Computed values

Formula	Space group	Theory	Cell volume V [Å³]	Number of formula units Z
Tl2O	P-3m1	r2SCAN	71.94	1